DFT results

| compound | symmetry | method | remark | result |
|---|---|---|---|---|
| ZnSnN2 | P3m1 | PBE+D3 | - | unit cell volume 56.48 Å³; number of atoms in the cell 4 |
| NbW3 | P4/mmm | PET-OMAD-S (machine-learned potential) | - | unit cell volume 64.39 Å³; number of atoms in the cell 4 |
| tetragonal TiZrC2 | P4/nmm | PBEsol | - | unit cell volume 91.49 Å³; number of atoms in the cell 8 |
| orthorhombic Sr3PtAl2InSi2 | Amm2 | r²SCAN | - | unit cell volume 418.3 Å³; number of formula units Z 2 |
| monoclinic Cu3AuF8 | C2/m | rVV10 | not the ground state | unit cell volume (24 atoms) 312.6 Å³ |
| trigonal Mg2SSe | P3m1 | LDA | - | unit cell volume 189.0 Å³; number of formula units Z 2 |
| trigonal Ge2VSbS5 | P3m1 | rVV10 | - | unit cell volume (9 atoms) 191.2 Å³ |
| BaAl(BO3)F2 | P-62c | r2SCAN+rVV10 | - | unit cell volume 190.4 Å³; number of formula units Z 2; volume per atom 11.90 Å³ |